DFT results

We ran HISS+SOC on a Cd₂Cu₂Ba₂S₅(100) slab (C2/m) (6.6 Å film) and found that its CBM depth below vacuum is 1.91 eV.